Computed values

PET-OMat-S (machine-learned potential) gives NbMo2TiO8 (space group Pmmm) (remark: doubtful: it relaxed to a cell whose proportions differ from the given one's by over 8%) a unit cell volume of 142.5 Å³, a number of formula units Z of 1 and a volume per atom of 11.88 Å³. GGA-PBE predicts that Ti2WMoSi4 (space group Pmm2) has a volume of the unit cell of 118.7 Å³, a number of formula units Z of 1 and a volume per atom of 14.83 Å³. r²SCAN+rVV10 gives Pt2PdCs2S4 (space group Fmmm) a cell volume V (36 atoms) of 941.4 Å³. r²SCAN+rVV10 predicts that Cs2GeCl4 (space group Pnma) has a volume of the unit cell (28 atoms) of 941.6 Å³. GGA-PBEsol gives GaCr3 (space group Pm-3n) a unit cell volume of 93.26 Å³, a number of formula units Z of 2 and a volume per atom of 11.66 Å³. HSE predicts that AuNa2RbO2 (space group Pnnm) has a volume of the unit cell of 230.0 Å³ and a number of atoms in the cell of 12. r²SCAN predicts that GaLu3N (space group Pm-3m) has a unit cell volume of 96.00 Å³, a number of formula units Z of 1 and a volume per atom of 19.20 Å³. rev-vdW-DF2 predicts that TaW3S5Se3 (space group P3m1) has a volume of the conventional unit cell (12 atoms) of 231.2 Å³. r²SCAN+rVV10 predicts that Sn4SrBaAs4 (space group P2/m) has a unit cell volume of 283.4 Å³, a number of formula units Z of 1 and a volume per atom of 28.34 Å³. GGA-PBEsol gives AgZnCl3 (space group P-31m) a cell volume (10 atoms) of 218.0 Å³ and a volume per atom of 21.80 Å³. GGA-PBEsol predicts that Ti2Si (space group Fd-3m) has a unit cell volume (48 atoms) of 806.6 Å³. GGA-PBEsol predicts that Zn4Se3S (space group P-43m) has a cell volume V of 172.7 Å³ and a number of formula units Z of 1. r²SCAN+U predicts that epsilon-ferric oxide has a cell volume V of 427.2 Å³ and a number of formula units Z of 8. SOGGA gives WMo2Ge2 (space group P4/mbm) a volume of the conventional unit cell (10 atoms) of 148.8 Å³. r²SCAN+D3(BJ) gives Zr2VTe6 (space group C2/m) a unit cell volume (18 atoms) of 524.4 Å³ and a volume per atom of 29.13 Å³. PET-OMAD-S (machine-learned potential) predicts that In4Bi3N (space group P-43m) has a volume of the conventional unit cell of 245.7 Å³ and a number of atoms in the cell of 8.